Q: What does r²SCAN+SOC give for Pd₂AuCu₃ (#123)?
A: The cell volume V (6 atoms) is 81.47 Å³ and the volume per atom is 13.58 Å³.